{"compound": "ZnCd5S4Se2", "space_group": "Pmm2, no. 25", "method": "DFT (r2SCAN)", "hole eff. mass (directional harmonic avg.) [m_0]": 0.334}
{"compound": "Ni3IrHf4", "space_group": "R-3m, no. 166", "method": "MACE-MPA-0 (machine-learned potential)", "elastic stiffness c44 [GPa]": 34.17, "polycrystalline Poisson's ratio ν (Hill average)": 0.393, "v_L (polycrystal) [km/s]": 3.928, "v_t (polycrystal) [km/s]": 1.647, "Θ_D (elastic) [K]": 217.3}
{"compound": "ThCmO4", "space_group": "I41/amd, no. 141", "method": "hybrid DFT (HSE06)", "calculated direct gap E_g^dir [eV]": 1.45, "calculated E_g^SOC [eV]": 1.34}
{"compound": "columbite CaNb2O6(010) with a rhombohedral Ti5Al2C3(0001) overlayer", "method": "r2SCAN+rVV10 with HSE06 band edges", "remark": "this method failed a lab check: a barrier's change between two metals on one substrate", "Schottky barrier to the conduction band [eV]": 0.83, "Schottky barrier to the valence band [eV]": 4.45}
{"compound": "CdZnS2", "space_group": "Pmc21", "system": "(010) surface, ending in S over Zn, from the bulk band edges", "method": "hybrid DFT (HSE06)", "E_vac − E_VBM [eV]": 6.85}
{"compound": "PdTi", "system": "film, in (010) orientation,, ~11 Å thick, indexed on the ordered crystal's axes, outermost Pd replaced by Ni", "method": "DFT (r2SCAN)", "electron work function [eV]": 4.07}
{"compound": "Hf3WN6", "space_group": "Cmc21", "method": "Boltzmann equation in r2SCAN", "ratio of coherence conductivity κ_c to total lattice thermal conductivity κ_L at 300 K (BTE with the r2SCAN functional) [%]": 6.00, "lattice thermal conductivity anisotropy ratio κ_max/κ_min at 300 K (BTE, r2SCAN)": 1.74, "300 K lattice thermal conductivity (LTC) in the lowest-κ direction from r2SCAN Boltzmann transport calculations [W m-1 K-1]": 4.14, "mean ratio of phonon line width to phonon frequency at 300 K (DFT-BTE, r2SCAN) [%]": 1.60, "Tr(κ_L)/3 (r2SCAN, T = 300 K) [W m-1 K-1]": 5.94}
{"compound": "Ta3Al on top of a-Al2O3", "method": "DFT (r2SCAN)", "remark": "a learned potential made the glass; this method failed a lab check: effective work function on HfO₂", "effective work function [eV]": 3.729}
{"compound": "Hf2CdCaO6", "space_group": "R-3, no. 148", "system": "(0001) surface plane", "method": "the study of adsorption in HSE06 (starting from r2SCAN's structures)", "hybrid-DFT (HSE06) adsorption energy for *F [eV]": 2.34}
{"compound": "tetragonal AuI(001)/cubic GaAs(110) interface", "method": "r2SCAN+rVV10", "separation work [J/m²]": 0.185, "minimum interfacial distance [Å]": 3.56, "interface dipole (ID) [eV]": -0.0558}
{"compound": "PtBa3S2", "space_group": "Immm, no. 71", "system": "calculated at 600 K", "method": "r2SCAN+rVV10", "3rd-order/2nd-order force ratio in percent for thermal displacements with classical statistics": 28, "four-phonon percentage of the total scattering rate of heat-carrying phonons": 15, "tunnelling contribution as a percentage of thermal conductivity": 6}
{"compound": "Pt2Sn", "space_group": "P63/mmc", "method": "DFT (r2SCAN)", "formation energy per atom [eV/atom]": -0.33}